Q: What does HSE give for Y6FeBr10 (P-1)?
A: The sizes of the largest moments within atomic spheres (Fe) is 1.54 μB and the sizes of the largest moments within atomic spheres (Y) is 0.19 μB.